Simulation summary

At the r2SCAN meta-GGA level, the (11-1) Zn2Si2SbAs3 surface (C2) (outermost layer ZnAs, subsurface SiAs, from the bulk band edges) shows an E_vac − E_CBM of 4.00 eV.

According to r2SCAN+rVV10, C10H8CuN10 (P21/c) has an electron effective mass m* of 21.00 m0.

According to r2SCAN meta-GGA, Ra4Cu2Sc2O9 (Fmmm) has a splitting between the top valence band and the next same-spin band of 0.01 eV.

At the r2SCAN meta-GGA level, YHfCu10 (Pmmm) shows a g(E_F) of 0.62 per eV per atom.

At the r2SCAN with HSE06 band edges level, the point defect Pm_La in La2SiO5 (C2/c) (Wyckoff position 8f (0.15, 0.12, 0.83), at the chemical potential limit most favorable to the defect) shows a defect formation energy with E_F halfway between the VBM and CBM of 0.03 eV.

At the r2SCAN meta-GGA level, PdGeSb (P21/c) shows a CIELAB lightness L* of 82, a CIELAB a* of 0.00, a b* of 0.00 and a CIELAB chroma C* of 1.

At the r2SCAN meta-GGA level, GdSiO (C2/m) (+2% [11-20] uniaxial strain, lateral dimensions fixed) shows a magnetization M of 0.00 μ_B/atom.

At the r2SCAN meta-GGA level, Ag2GaSbS4 (Pmn21) shows a phonon free energy at 50 K of 30 meV/atom, a phonon free energy at 100 K of 24 meV/atom, a phonon free energy at 200 K of 1 meV/atom, a phonon free energy at 298 K of -33 meV/atom, a phonon free energy at 600 K of -179 meV/atom and a phonon free energy at 1000 K of -431 meV/atom.